With r2SCAN, we obtain for Sc4GeN3 [P63/mmc] a unit cell volume (16 atoms) of 213.1 Å³.

With r2SCAN+U+rVV10, we obtain for TiNi₂BiO₆ [P2₁2₁2₁, #19] a unit cell volume (80 atoms) of 876.0 Å³.

Calculations on InTaSeCl₄ [C2, #5] with r2SCAN+SOC yield a unit cell volume of 404.9 Å³, a number of atoms in the cell of 14 and a volume per atom of 28.92 Å³.

With EAM (force field), we obtain for AlCuCo [Imma, #74] a unit cell volume (Z = 4) of 164.9 Å³ and a volume per atom of 13.74 Å³.

Calculations on Fe2S3 [R-3c] with PBE yield a unit cell volume (hexagonal axes) of 416.5 Å³ and a number of atoms in the cell of 30.

With PET-OMat-S (machine-learned potential), we obtain for AuTi₃N [Pm3̄m, #221] a unit cell volume of 70.84 Å³, a number of formula units Z of 1 and a volume per atom of 14.17 Å³.

With PBEsol, we obtain for SrCaSe4 [C2/m] a unit cell volume of 329.8 Å³ and a number of atoms in the cell of 12.

With SCAN, we obtain for PbTl₄Te₃ [I4/mcm, #140] a unit cell volume (32 atoms) of 1049 Å³.

With r2SCAN+rVV10, we obtain for Cs₂(ClO₄)₂·H₂O [P1, #1] a unit cell volume of 243.0 Å³ and a number of atoms in the cell of 15.

With PBEsol, we obtain for PbZrCaSrO₆ [R3, #146] a unit cell volume (hexagonal axes) of 417.8 Å³, a number of formula units Z of 3 and a volume per atom of 13.93 Å³.

Calculations on MnCs₂Br₆ [Fm3̄m, #225] with r2SCAN yield a unit cell volume of 1242 Å³ and a number of formula units Z of 4.

With r2SCAN+rVV10, we obtain for Nb₂MnSe₆ [C2/m, #12] a unit cell volume of 400.9 Å³ and a number of atoms in the cell of 18.

With r2SCAN, we obtain for W₂Fe₄MgBa₅KRbO₁₉ [P6₃mc, #186] a unit cell volume (66 atoms) of 965.6 Å³.

Calculations on TlBiS₂ (thallium bismuth sulfide) [R3̄m, #166] with optB86b-vdW yield a unit cell volume (hexagonal axes) of 323.2 Å³ and a number of atoms in the cell of 12.

With PET-MAD-S 1.6 (machine-learned potential), we obtain for Ti2Si [P4/nmm] a unit cell volume of 94.41 Å³, a number of atoms in the cell of 6 and a volume per atom of 15.74 Å³.

With r2SCAN, we obtain for GaZn₃Cu₃ [Cmmm, #65] a unit cell volume (Z = 4) of 379.1 Å³.